First-principles data

According to Boltzmann equation in r2SCAN, with Hg's mass set to 112.4, Hg3CdTe4 (P-43m) (temperature: 300, mass of: Hg, mass: 112.4) has a mean width of the phonons, as a share of their frequency, at 300 K by the Boltzmann equation in r2SCAN, with one element's mass changed of 7.73 %, a share of the lattice thermal conductivity that is tunnelling between modes at 300 K by the Boltzmann equation in r2SCAN, with one element's mass changed of 10.13 %, a share of the heat-carrying phonons' scattering that is by four-phonon collisions at 300 K by the Boltzmann equation in r2SCAN, with one element's mass changed of 40.6 % and a free path beyond which half of the heat is carried at 300 K by the Boltzmann equation in r2SCAN, with one element's mass changed of 28.1 nm.